DFT results

CuSbS [#31] by r2SCAN, harmonic → ratio of the lowest phonon gap's upper edge to its lower (1 if there is no gap) by r2SCAN 1.16, zero-point energy by r2SCAN 27.6 meV per atom, vibrational entropy at 298 K by r2SCAN 115.8 J/(mol K)